Calculated properties

Crystal & Space group & Case & Method & Remark & Result & expt. \\
\hline
NaCl-type SnSe & - & $\mathrm{Nb_{Sn}}$ defect, 25% Nb substitution & optB88-vdW & doubtful: the moment doesn't fit the electron count, so bands are partly filled on this k-mesh & net spin moment of the cell 2.872 μB; largest spin moment on one atom 2.327 μB & - \\
tellurobismuthite (Bi$_2$Te$_3$) & - & - & DFT-r2SCAN & - & lattice constant a 4.417 Å; lattice constant c 32.441 Å & a = 4.383, c = 30.487 Å (tellurobismuthite, hexagonal axes) \\
Ca$_3$HfPd$_4$ & No. 123 & - & DFT-r2SCAN & - & resistivity times mean free path along worst axis 27.9 ×10⁻¹⁶ Ω m² & - \\
W$_3$Fe$_5$ & No. 123 & 3 GPa & LDA (VWN) & - & density of states within about 0.2 eV of the Fermi level 0.880 states/eV per atom; spin polarisation near the Fermi level 2.93 %; largest spin moment on one atom 1.967 μB & - \\
Mg$_4$NiRh & No. 65 & (010) plane strained biaxially by -3% & DFT-HSE06 & - & lowest optical phonon at the zone centre (negative if imaginary) 144.7 cm⁻¹ & - \\
Ca$_2$Pd$_4$As$_3$ & No. 119 & - & anisotropic Eliashberg theory in r2SCAN & - & superconducting temperature by anisotropic Eliashberg theory in r2SCAN, with any correction for spin-orbit coupling 1.2 K & - \\
Y$_2$Mo$_3$O$_{12}$ & No. 113 & $\mathrm{Vac_{O}}$ defect, 8f site at (0.04, 0.81, 0.1) & DFT-HSE06 & further charges may be stable & transition level above valence band (+2/+1) 3.24 eV; transition level below conduction band (+2/+1) 1.78 eV; transition level above valence band (+1/0) 4.04 eV; transition level below conduction band (+1/0) 0.98 eV & - \\
ScCl$_3$ & No. 12 & - & r2SCAN+rVV10 & - & formation energy -2.51 eV per atom & ScCl3 (R-3): formation enthalpy = -2.397 eV/atom (298 K) \\
Ba$_3$GaAs$_3$ & No. 62 & - & r2SCAN+rVV10 & - & energy above hull 0.0 meV/atom; cohesive energy 3.94 eV/atom; density 5.17 g/cm³ & Ba3GaAs3 (orthorhombic): density = 5.17 g/cm³ (200 K, calculated from X-ray cell) \\
C$_6$H$_4$N$_2$S$_2$ & No. 19 & - & r2SCAN+rVV10 & - & nearest neighbours (C–H) 1.08 Å; nearest neighbours (C–N) 1.31 Å; nearest neighbours (C–C) 1.37 Å; nearest neighbours (C–S) 1.71 Å & - \\
NaErP$_2$S$_6$ & No. 2 & - & DFT-r2SCAN & 4f levels left out & energy above hull 0.0 meV/atom; density 3.30 g/cm³ & - \\
TbVB$_4$ & No. 55 & - & DFT-r2SCAN & - & absorption of a small sphere in water (400 to 700 nm) 14 μm²/μm³; absorption of a small sphere in water (700 to 1350 nm) 5.0 μm²/μm³ & - \\
Hf5NbN6 & R32 & - & DFT-r2SCAN & - & lattice constant a 5.399 Å; lattice constant c 16.32 Å & - \\
W$_3$MoTe$_6$Se$_2$ & No. 156 & hole transport & HSE06 + spin-orbit coupling & - & Seebeck coefficient at 300 K (doping 1e+18 per cm³) 443 μV/K; Seebeck coefficient at 300 K (doping 1e+19 per cm³) 250 μV/K; Seebeck coefficient at 300 K (doping 1e+20 per cm³) 69 μV/K; Seebeck coefficient at 300 K (doping 1e+21 per cm³) 22 μV/K & - \\
Rb$_2$HfI$_2$Cl$_4$ & No. 139 & - & r2SCAN+rVV10 & - & distance to the next valence band 0.00 eV & - \\
rutile-structured MgF$_2$(110)–Cu(111) interface & - & - & r2SCAN+rVV10 & this method failed a lab check: a work of adhesion's change between two substrates & work of separation 0.56 J/m²; work of adhesion (at most twice the metal's surface energy) 0.56 J/m²; contact angle 134 degrees & - \\